DFT results

When TaNiPd4Au4 intermetallic (C2/m) is calculated with r2SCAN meta-GGA, the volume of the unit cell (Z = 2) is 314.6 Å³ and the volume per atom is 15.73 Å³. We ran DFT (PBE) on Y2RuPd intermetallic (Fm-3m) and found that its unit cell volume is 330.6 Å³ and its number of atoms in the cell is 16. We ran r2SCAN meta-GGA on barium rhodium copper phosphide (Ba2Rh2Cu4P5) (I4/mmm) and found that its unit cell volume is 473.7 Å³, its number of formula units Z is 2 and its volume per atom is 18.22 Å³. We ran DFT-LDA on Ba2BiTaO6 (R-3) and found that its volume of the unit cell (hexagonal axes) is 458.6 Å³ and its number of atoms in the cell is 30.